DFT results

crystal & space group & system & experiment & theory & remark & result \\
\hline
IrPd4Zn5 & P4/mmm & - & - & r2SCAN meta-GGA & - & optical dielectric constant (real part, 633 nm) -7.1; imaginary dielectric function ε2(633 nm) 14 \\
CoFe2V3(PO4)6 & P1 & - & - & r²SCAN+U & - & volume magnetization μ0M 0.11 T \\
Sr4Hf3O10 & I4/mmm & - & - & r2SCAN meta-GGA & - & average electron effective mass 0.51 m₀ \\
HoIrIn & P-62m & - & - & r2SCAN meta-GGA & - & hyperbolic bandwidth 0.00 eV; average interband ε₂ between 800 and 2500 nm 45 \\
Fe2Co4AlSi & R-3m & - & Co2FeAl0.5Si0.5 (alloy, Heusler, Fm-3m): saturation moment per atom = 1.38 μB (epitaxial film, low temperature, SQUID magnetometry) & r²SCAN+SOC & - & magneto-crystalline anisotropy energy density K_MCA 0.030 MJ/m³; magnetic anisotropy energy (MAE) 0.0027 meV per magnetic atom; spin magnetization μ₀M 1.44 T \\
Rb2K2OI2 & I4/mmm & iodine on the oxygen site & - & r²SCAN+rVV10 with HSE06 band edges & further charges may be stable & trap level Et − Ev (1+/0) 2.30 eV; donor ionization energy (1+/0) 0.14 eV \\
TaPtGa & F-43m & silicon atom occupying a gallium lattice site & - & r²SCAN with HSE06 band edges & further charges may be stable & trap level Et − Ev (1+/0) 1.62 eV; donor ionization energy (1+/0) 0.01 eV \\
SrAuAs & P-6m2 & neutral oxygen in an interstitial position, relative to the pure elements, supercell of 36 atoms & - & DFT (PBEsol) & - & defect formation enthalpy ΔHf -2.38 eV \\
orthorhombic copper cadmium germanium sulfide & - & - & - & r2SCAN meta-GGA & - & second-order elastic constant C11 120 GPa; second-order elastic constant C12 60.0 GPa; second-order elastic constant C13 49.8 GPa; second-order elastic constant C22 112 GPa; second-order elastic constant C23 46.9 GPa; second-order elastic constant C33 144 GPa \\
ZnInAlO4 & Cmcm & vacant oxygen site, Wyckoff site 8g, x = 0.24, y = 0.51, z = 0.25 & - & HSE06 hybrid DFT & further charges may be stable & trap level Et − Ev (2+/0) 2.35 eV; trap depth Ec − Et (2+/0) 0.98 eV \\
Ba2CaMg3 & P4/mmm & - & - & r2SCAN meta-GGA & - & cell volume per atom 38.1 Å^3/atom \\
RuIr5 & Cmmm & - & - & r2SCAN meta-GGA & - & second-order elastic constant C11 633 GPa; second-order elastic constant C12 245 GPa; second-order elastic constant C13 245 GPa; second-order elastic constant C22 630 GPa; second-order elastic constant C23 244 GPa; second-order elastic constant C33 633 GPa \\
Cu4ZnFeGe2S8 & Amm2 & for T = 300 K & - & r2SCAN meta-GGA & - & phonon frequency at which cumulative κ_lat reaches 50% of the total 41 1/cm; phonon frequency at which cumulative κ_lat reaches 90% of the total 72 1/cm \\
Cs2Cu2TiSe4 & P42/mcm & - & - & r²SCAN+rVV10 and r²SCAN & - & average LO phonon energy 15 meV \\
BaAg2SeS & I4cm & - & - & r²SCAN+rVV10 shifted to the HSE06 gap & - & long-wavelength index of refraction 2.48; optical dielectric constant 6.17; index of refraction at 589 nm 2.74; zero-frequency electronic birefringence Δn(0) 0.102; birefringence value (Δn) at λ = 589 nm 0.134; optical absorption edge at 1 μm⁻¹ (direct transitions only) 1.77 eV \\
Ag3CuIn4Te8 & P-4 & - & - & r²SCAN and r²SCAN+rVV10 & - & low-frequency dielectric constant 12.8 \\